Calculated properties

| Compound | Symmetry | Theory | Result | experimental value |
|---|---|---|---|---|
| copper(II) chromite | I4₁/amd, tetragonal | r2SCAN+U | density 5.40 g/cm³; energy above competing phases 13 meV/atom | density 5.4 g/cm³ (tetragonal spinel) |
| Ba₃CrO₅ (barium chromium oxide) | I4/mcm, tetragonal | r2SCAN+U | density 5.81 g/cm³ | - |
| BaHF | F-43m | vdW-DF-cx | density 4.39 g/cm³; energy above competing phases 34 meV/atom | - |
| Ta-Re-Ir compound TaReIr | P6₃/mmc, hexagonal | DFT-r2SCAN | density 19.93 g/cm³; energy above competing phases 305 meV/atom; cohesive energy 7.81 eV/atom; states at Fermi level 0.82 per eV per atom | - |
| CsKSr2Cl6 | Immm | DFT-r2SCAN | density 2.71 g/cm³; energy above competing phases 27 meV/atom; cohesive energy 3.89 eV/atom | - |
| KOsO₄ (potassium osmium oxide) | I4̄, tetragonal | DFT-r2SCAN | density 4.81 g/cm³; energy above competing phases 8 meV/atom; cohesive energy 4.78 eV/atom | - |
| Sc₂Al₃F₁₅ (scandium aluminum fluoride) | P6̄m2, hexagonal | DFT-r2SCAN | density 2.12 g/cm³; cohesive energy 5.52 eV/atom | - |
| CsKH2F4 | I422 | DFT-r2SCAN | density 3.211 g/cm³; mean distance to the nearest neighbour 1.593 Å; lattice constant a 5.924 Å; lattice constant c 7.370 Å; mean distance from K to its 8 nearest neighbours 2.948 Å; mean distance from Cs to its 8 nearest neighbours 2.948 Å | - |
| lithium metathioborate | I4̄2d, tetragonal | DFT-r2SCAN | density 2.30 g/cm³; energy above competing phases 3 meV/atom; cohesive energy 4.34 eV/atom | - |
| Na2Ca3Ta2O9 | R32 | DFT-r2SCAN | density 4.98 g/cm³; energy above competing phases 98 meV/atom; cohesive energy 6.09 eV/atom | - |
| arsenic sulfoiodide | P2₁/c, monoclinic | r2SCAN+D4 | density 4.33 g/cm³; energy above competing phases -13 meV/atom | - |
| alpha-tellurium dioxide | - | r2SCAN+D4 | density 6.00 g/cm³; energy above competing phases -64 meV/atom | density 6.02 g/cm³ (α) |